| formula | space group | theory | result | experimental value |
|---|---|---|---|---|
| MgCdO2 | Pmmn | r²SCAN | E above hull 69 meV/atom; crystal binding energy relative to isolated atoms 4.16 eV per atom; crystal density 6.22 g/cm³ | - |
| orthorhombic silver indium selenide | - | r2SCAN+rVV10 | E above hull 0.0 meV/atom; crystal binding energy relative to isolated atoms 3.30 eV per atom; crystal density 5.72 g/cm³ | AgInSe2 (I-42d): cohesive energy = 3.122 eV per atom (heat of atomization); AgInSe2 (chalcopyrite, I-42d): density = 5.81 g/cm³ (X-ray) |
| K2ZrRe2N6 | C2/m | r²SCAN | E above hull 40 meV/atom; crystal binding energy relative to isolated atoms 5.28 eV per atom; crystal density 5.41 g/cm³; spin-orbit-corrected formation energy per atom -0.613 eV per atom | - |
| Li2FeF6 | P42/mnm | r2SCAN+U | E above hull 0.0 meV/atom; crystal density 3.25 g/cm³ | - |
| CuInGeS4 | I-4 | r²SCAN | E above hull 0.0 meV/atom; crystal binding energy relative to isolated atoms 3.69 eV per atom; crystal density 4.02 g/cm³ | CuInGeS4 (tetragonal): density = 4.0777 g/cm³ (calculated from X-ray cell) |
| KBa3RhO6 | R-3c, no. 167 | r²SCAN | E above hull 0.0 meV/atom; crystal binding energy relative to isolated atoms 4.83 eV per atom; crystal density 5.84 g/cm³ | - |
| SnGe2As4 | P-42m, no. 111 | r2SCAN+rVV10 | E above hull 54 meV/atom; crystal binding energy relative to isolated atoms 3.42 eV per atom; crystal density 5.44 g/cm³; spin-orbit-corrected formation energy per atom -0.013 eV per atom | - |
| C16H14BN6Tl | P2_1, no. 4 | r2SCAN+rVV10 | E above hull 259 meV/atom; crystal binding energy relative to isolated atoms 5.09 eV per atom; crystal density 2.14 g/cm³; spin-orbit-corrected formation energy per atom 0.008 eV per atom | - |
| LaBN2 | R-3c, no. 167 | r²SCAN | E above hull 16 meV/atom; crystal binding energy relative to isolated atoms 6.47 eV per atom; crystal density 5.66 g/cm³ | - |
| ScThI6 | P-31m, no. 162 | r2SCAN+rVV10 | E above hull 10 meV/atom; crystal binding energy relative to isolated atoms 3.80 eV per atom; crystal density 5.11 g/cm³; spin-orbit-corrected formation energy per atom -1.373 eV per atom | - |
| RbCa2Cl5 | Immm, no. 71 | r2SCAN+rVV10 | E above hull 20 meV/atom; crystal binding energy relative to isolated atoms 4.16 eV per atom; crystal density 2.69 g/cm³ | - |
| ordered RuSb0.5As1.5 | Pm, no. 6 | r²SCAN | E above hull 41 meV/atom; crystal binding energy relative to isolated atoms 4.33 eV per atom; crystal density 8.42 g/cm³; spin-orbit-corrected formation energy per atom -0.369 eV per atom | - |